crystal	symmetry	case	functional	remark	result
CuCdAlTe3	Cm	Vac_{Al}	r²SCAN+rVV10 with HSE06 band edges	-	(2-/3-) triple acceptor level above the valence band 1.02 eV; (2-/3-) triple acceptor level below the conduction band 0.49 eV
delafossite CuScO2	R-3m	Vac_{Cu}	r²SCAN with HSE06 band edges	-	(0/1-) acceptor level above the valence band 0.04 eV; (0/1-) acceptor level below the conduction band 3.56 eV
LiNbO3-type MgSnO3	-	Sn_{i}	hybrid DFT (HSE06)	-	(4+/3+) transition level above the valence band 3.51 eV; (4+/3+) transition level below the conduction band 0.63 eV
wurtzite GaN	-	S_{N}–N_{i} complex	hybrid DFT (HSE06)	S_N–N_i(+4) has rearranged away from the named sites; S_N–N_i(+4) may not be converged; the host may rearrange around S_N–N_i(+2)	(4+/2+) transition level above the valence band 0.20 eV; (4+/2+) transition level below the conduction band 3.00 eV
B-Nb2O5	C2/c	Mo on Nb's site	r²SCAN with HSE06 band edges	further charges may be stable	(1+/0) donor level above the valence band 3.15 eV; (1+/0) donor level below the conduction band 0.92 eV
Sr2LaGaO5	Fmmm	Vac_{O}, crystallographic site 8e, x/a = 0.25, y/b = 0.25, z/c = 0	DD-RSH-CAM	further charges may be stable	(2+/1+) double donor level above the valence band 4.39 eV; (2+/1+) double donor level below the conduction band 1.91 eV; (1+/0) donor level above the valence band 5.26 eV; (1+/0) donor level below the conduction band 1.04 eV
AuGeAs	C2	Se_{As}	r²SCAN with HSE06 band edges	-	(1+/0) donor level above the valence band 0.45 eV; (1+/0) donor level below the conduction band 0.00 eV
spinel Er2MgSe4	-	Zr_{Er}	r²SCAN+rVV10 with HSE06 band edges	further charges may be stable; 4f levels left out	(1+/0) donor level above the valence band 1.67 eV; (1+/0) donor level below the conduction band 0.51 eV
Sr3Al3Ge2SbO14	P321	Si_{Sb}	DD-RSH-CAM	-	(0/1-) acceptor level above the valence band 3.21 eV; (0/1-) acceptor level below the conduction band 4.38 eV
monoclinic ZrO2	P21/c	La on Zr's site next to Si on Zr's site	hybrid DFT (HSE06)	the host may rearrange around La_Zr–Si_Zr(+1)	(1+/0) donor level above the valence band 0.53 eV; (1+/0) donor level below the conduction band 4.68 eV
α-Li5AlO4	-	C_{O}, Wyckoff 8c, x = 0.01, y = 0.51, z = 0.75	r²SCAN with HSE06 band edges	further charges may be stable	(1-/2-) double acceptor level above the valence band 5.74 eV; (1-/2-) double acceptor level below the conduction band 0.88 eV
breyite (CaSiO3)	P-1	P_{Si}, Wyck. 2i, x/a = 0.27, y/b = 0.77, z/c = 0.98	r²SCAN with HSE06 band edges	further charges may be stable	(1+/1-) transition level above the valence band 5.00 eV; (1+/1-) transition level below the conduction band 1.59 eV